revPBE gives PtNiSi (space group F-43m, cubic) a unit cell volume (Z = 4) of 179.8 Å³.
PET-OMAD-S (machine-learned potential) gives Ba2In5Al3 (space group P-4m2) a unit cell volume of 266.8 Å³, a number of formula units Z of 1 and a volume per atom of 26.68 Å³.
DFT (LDA) gives WSTe (space group R3m) a conventional cell volume (hexagonal axes, Z = 3) of 181.0 Å³ and a volume per atom of 20.11 Å³.
DFT (PBEsol) gives ScGaCo2 (space group I4/mmm, tetragonal) a volume of the unit cell of 101.4 Å³ and a number of formula units Z of 2.
hybrid DFT (HSE06) gives rock salt silver chloride (space group Fm-3m, cubic) a volume of the conventional unit cell (8 atoms) of 176.2 Å³ and a volume per atom of 22.02 Å³.
MS0 predicts that BaCaTe4 (space group P4/nbm, tetragonal) has a cell volume (12 atoms) of 426.5 Å³.
MS-PBEl gives ScAgGa2 (space group Fm-3m) a unit cell volume (Z = 4) of 284.5 Å³ and a volume per atom of 17.78 Å³.
DFT (LDA) gives titanium monosulfide (space group P-6m2, hexagonal) a conventional cell volume (Z = 1) of 27.93 Å³.
r2SCAN+rVV10 gives MgNi5As4 (space group Pmmn, orthorhombic) a cell volume of 281.6 Å³ and a number of atoms in the cell of 20.
SevenNet-l3i5 (machine-learned potential) gives Hf3Zr2N5 (space group C2/m) a volume of the conventional unit cell of 237.9 Å³, a number of formula units Z of 2 and a volume per atom of 11.89 Å³.
DFT (PBE) gives ScIr3B2 (space group P-62m, hexagonal) a cell volume (Z = 3) of 240.3 Å³ and a volume per atom of 13.35 Å³.
DFT (PBEsol) predicts that ZrTi3Co4Si4 (space group I4mm, tetragonal) has a unit cell volume of 322.0 Å³, a number of atoms in the cell of 24 and a volume per atom of 13.42 Å³.
GFN1-xTB (tight binding) gives In2Al2P3As (space group Pmm2) a conventional cell volume of 189.7 Å³ and a number of formula units Z of 1.
DFT (PBEsol) predicts that Ag2AuSbTe4 (space group I-42m) has a cell volume of 508.2 Å³, a number of formula units Z of 2 and a volume per atom of 31.77 Å³.
DFT (r2SCAN) predicts that Lu2AsBi (space group R-3m, rhombohedral) has a unit-cell volume (hexagonal axes, Z = 3) of 313.1 Å³.
EAM (force field) predicts that TaCu2Pd (space group Pmmn, orthorhombic) has a volume of the conventional unit cell (Z = 2) of 110.2 Å³ and a volume per atom of 13.77 Å³.
SevenNet-l3i5 (machine-learned potential) gives NpIn3 (space group Pm-3m, cubic) a unit-cell volume of 100.2 Å³ and a number of atoms in the cell of 4.
hybrid DFT (HSE06) gives Zn5Sn3Se8 (space group R-3m) a unit cell volume (hexagonal axes, 48 atoms) of 1052 Å³.
DFT (PBEsol) predicts that MnGa2 (space group P4/mmm, tetragonal) has a conventional cell volume of 45.95 Å³ and a number of formula units Z of 1.
DFT (PBEsol) gives AuSi4 (space group Ccce, orthorhombic) a cell volume V (Z = 4) of 319.5 Å³.
DFT (r2SCAN) gives LiSb3O4Cl2 (space group Amm2, orthorhombic) a cell volume of 330.7 Å³ and a number of formula units Z of 2.
SCAN predicts that Ba2Ca2Sb2O (space group I4/mmm) has a volume of the unit cell (Z = 2) of 424.2 Å³ and a volume per atom of 30.30 Å³.
DFT (PBEsol) predicts that MnPd2As (space group Fm-3m, cubic) has a unit cell volume of 236.4 Å³ and a number of atoms in the cell of 16.
DFT (r2SCAN) gives ZrPtPb (space group F-43m, cubic) a volume of the conventional unit cell (12 atoms) of 270.1 Å³.